Crystal; Symmetry; Theory; Bulk modulus B [GPa]; observed
selenium; No. 221; PBEsol; 83; Se (phase not stated): bulk modulus = 9.1 GPa (298 K, isothermal)
Mn₂GdGe₂; No. 139; r2SCAN; 82; -
lanthanum calcium oxyborate; No. 8; r2SCAN; 103; -
InScMnBr₆; No. 149; r2SCAN+U+rVV10; 20; -